{"formula": "CaRu2GeP", "sg": "I4mm", "xc": "r²SCAN", "permittivity at 633 nm (ε1)": 8.4, "permittivity at 633 nm (ε2)": 15}
{"formula": "Ba2SrAu2", "sg": "P4/mbm", "xc": "r²SCAN", "states at Fermi level with spin-orbit coupling [per eV per atom]": 0.77}
{"formula": "RbS4Se", "sg": "P-1, no. 2", "case": "(-112) face", "xc": "r2SCAN+rVV10", "surface energy [J/m²]": 0.22}
{"formula": "pyrite-type CuS2", "case": "(100) face", "xc": "r²SCAN", "surface energy [J/m²]": 0.28}
{"formula": "AuKO2", "sg": "Pmmm, no. 47", "xc": "r²SCAN", "gap slope with pressure [meV/GPa]": 3.8, "calculated gap slope with log volume [eV]": -0.17, "calculated least direct gap slope with log volume [eV]": -0.39, "hydrostatic bulk modulus [GPa]": 44.5}
{"formula": "ordered CaGa2Sn0.5Ge0.5", "sg": "Cmmm, no. 65", "xc": "r²SCAN", "lattice constant a [Å]": 8.686, "lattice constant b [Å]": 8.805, "lattice constant c [Å]": 4.421, "density [g/cm³]": 5.406, "mean distance to the nearest neighbour [Å]": 3.054, "mean distance from Ga to its 12 nearest neighbours [Å]": 3.104}
{"formula": "Cs3ScPu2Te6", "sg": "C2/m", "xc": "r2SCAN+rVV10", "formation energy [eV per atom]": -1.47}
{"formula": "CaGaOY2", "sg": "P4/mmm, no. 123", "xc": "r²SCAN", "absorption of a small sphere in water (400 to 700 nm) [μm²/μm³]": 20, "absorption of a small sphere in water (700 to 1350 nm) [μm²/μm³]": 3.4}
{"formula": "As2BaSrZn", "sg": "Cmc2_1, no. 36", "case": "neutral Sr-on-Ba antisite (Sr_Ba), 30-atom cell", "xc": "HSE", "calculated widest gap near the Fermi level [eV]": 1.074, "calculated gap between filled and empty levels [eV]": 1.074}
{"formula": "BNiPt3", "sg": "R-3m, no. 166", "xc": "r²SCAN", "volume [Å³ per atom]": 13.7}
{"formula": "SrMgAg2Au4", "sg": "R-3m", "xc": "r²SCAN", "electrons per atom (filled shells, Ag 4d)": 9.9, "band centre from the Fermi level (filled shells, Ag 4d) [eV]": -4.66, "electrons per atom (filled shells, Au 5d)": 9.8, "band centre from the Fermi level (filled shells, Au 5d) [eV]": -4.47}
{"formula": "Au2CuHf3Zn3", "sg": "P-62m, no. 189", "xc": "r²SCAN", "remark": "metallic, and in good metals electrons carry most of the heat", "bulk over shear modulus": 2.05, "longitudinal sound speed [km/s]": 4.33, "transverse sound speed [km/s]": 2.36, "mean sound speed [km/s]": 2.63, "Debye temperature [K]": 304, "minimum lattice thermal conductivity [W/(m K)]": 0.76}
{"formula": "Li2SiS3", "sg": "Cc", "xc": "r²SCAN", "static dielectric constant": 6.7}
{"formula": "AgPt2Se3", "sg": "P-3m1, no. 164", "case": "at 600 K", "xc": "r²SCAN", "median free path (heat carriers) [nm]": 6.5, "median speed (heat carriers) [km/s]": 1.5, "median lifetime (heat carriers) [ps]": 4.4}
{"formula": "CGa2Ru2Y", "sg": "P4/mmm, no. 123", "xc": "HSE", "density of states within about 0.2 eV of the Fermi level [states/eV per atom]": 0.361, "shear modulus (Hill average) [GPa]": 103.9, "Young's modulus (Hill average) [GPa]": 260.6, "elastic constant C11 [GPa]": 384.8, "elastic constant C12 [GPa]": 133.1, "elastic constant C13 [GPa]": 86.35}
{"formula": "La3CuGeS7", "sg": "P63", "case": "Fe on Cu's site, in the growth that favours it most", "xc": "r2SCAN with HSE06 band edges", "formation energy with Fermi level in mid gap [eV]": 0.42}
{"formula": "MgSe3Y2", "sg": "I4/mmm, no. 139", "xc": "r²SCAN", "interband ε2 (0.5 eV)": 3.5, "interband ε2 (0.75 eV)": 24, "interband ε2 (1 eV)": 11, "interband ε2 (1.25 eV)": 4.9, "interband ε2 (1.5 eV)": 3.9, "interband ε2 (2 eV)": 6.8}
{"formula": "Ca2HfN4Sn", "sg": "P2/m, no. 10", "xc": "r²SCAN", "vibrational free energy (50 K) [meV/atom]": 60, "vibrational free energy (100 K) [meV/atom]": 59, "vibrational free energy (200 K) [meV/atom]": 50, "vibrational free energy (298 K) [meV/atom]": 33, "vibrational free energy (600 K) [meV/atom]": -57, "vibrational free energy (1000 K) [meV/atom]": -232}
{"formula": "Bi7SbS12", "sg": "Pm", "xc": "r2SCAN+rVV10", "remark": "doubtful: it includes the strain energy of another functional's geometry", "formation energy [eV per atom]": -0.48}
{"formula": "Co6La12Tl", "sg": "Im-3, no. 204", "xc": "PBEsol+DMFT at 600 K with a fixed double counting, paramagnetic", "paramagnet's gap by DMFT [eV]": 0.0, "mass enhancement by DMFT": 1.20, "electronic heat capacity coefficient γ by DMFT, per formula unit [mJ/(mol K²)]": 46.0, "largest instantaneous local moment along one axis by DMFT [μB]": 1.45, "paramagnet's largest lasting local moment along one axis by DMFT [μB]": 0.18}
{"formula": "O9Ru2Sr4", "sg": "P321, no. 150", "xc": "r²SCAN", "bulk modulus [GPa]": 95}
{"formula": "Na2Cu2PuTe4", "sg": "C2/m", "xc": "r2SCAN+rVV10", "field gradient Vzz (Na) [×10²¹ V/m²]": 0.30, "field gradient's asymmetry (Na)": 0.71, "quadrupole coupling size (Na) [MHz]": 0.747, "highest NQR line (Na) [MHz]": 0.404, "field gradient Vzz (Cu) [×10²¹ V/m²]": -0.97, "field gradient's asymmetry (Cu)": 0.93}
{"formula": "Ag3BaF12", "sg": "R-3c, no. 167", "xc": "r²SCAN", "net magnetic moment [μB per atom]": 0.06}
{"formula": "RuSe2 (100) on YCuO2 (11-22)", "xc": "r2SCAN+rVV10", "work of separation [J/m²]": 1.03, "shortest distance across [Å]": 2.07, "interface dipole [eV]": 0.44}
{"formula": "CaSc2AlO", "sg": "P4/mmm", "xc": "r²SCAN", "formation energy [eV per atom]": -1.46}
{"formula": "IrMgNbNi", "sg": "F-43m, no. 216", "xc": "r²SCAN", "plasma frequency [eV]": 0.55, "rms Fermi velocity [×10⁵ m/s]": 1.79, "resistivity times mean free path [×10⁻¹⁶ Ω m²]": 328}
{"formula": "Ag3Al2Zn4", "sg": "C2/m, no. 12", "xc": "r²SCAN", "reflectance (450 nm) [%]": 73, "reflectance (550 nm) [%]": 78, "reflectance (633 nm) [%]": 79, "reflectance (650 nm) [%]": 79}
{"formula": "double perovskite Ba2NbO6Yb", "xc": "r²SCAN", "formation energy [eV per atom]": -3.30}
{"formula": "K2O6Rh2Sn", "sg": "C2/m, no. 12", "xc": "r²SCAN", "mean Bader basin volume (K) [Å³]": 18.1, "mean Bader basin volume (Rh) [Å³]": 12.6, "mean Bader basin volume (Sn) [Å³]": 10.7, "mean Bader basin volume (O) [Å³]": 13.3}
{"formula": "ScSi2", "sg": "Cmcm, no. 63", "xc": "r²SCAN", "density [g/cm³]": 3.32, "energy above competing phases [meV/atom]": 73, "cohesive energy [eV/atom]": 4.96, "states at Fermi level [per eV per atom]": 0.35}
{"formula": "Br2La2Pb", "sg": "R-3m, no. 166", "xc": "r2SCAN+rVV10", "mean Bader charge (Pb) [e]": -1.79, "mean Bader charge (La) [e]": 1.66, "mean Bader charge (Br) [e]": -0.76}
{"formula": "HgSbI3", "sg": "R-3", "xc": "r2SCAN+rVV10", "nearest neighbours (Sb–I) [Å]": 3.00, "nearest neighbours (Hg–I) [Å]": 3.72}